FeNbO$_4$ in #30 by r2SCAN+U -> electrons per atom (filled shells, Fe 3d) 5.6, band centre from the valence band top (filled shells, Fe 3d) -5.68 eV, electrons per atom (filled shells, Nb 4d) 2.5, band centre from the valence band top (filled shells, Nb 4d) -4.01 eV, electrons per atom (filled shells, O 2p) 5.0, band centre from the valence band top (filled shells, O 2p) -2.69 eV
rubidium yttrium actinium oxide Rb2YAcO4 in P2/m by r²SCAN -> mean Bader charge (Rb) 0.80 e, mean Bader charge (Y) 2.18 e, mean Bader charge (Ac) 2.16 e, mean Bader charge (O) -1.49 e
CdSnBr6 in R-3, on the lattice of CdOsBr6 by PBEsol -> onset of strong absorption (10 per μm) 1.901 eV, reflectance at 589 nm 24.82 %, refractive index at 589 nm 2.808, extinction coefficient at 589 nm 0.663, refractive index at 193 nm 2.156, extinction coefficient at 193 nm 1.503
NaBe$_2$GaF$_8$ in #12 by r²SCAN -> volume 11.8 Å³/atom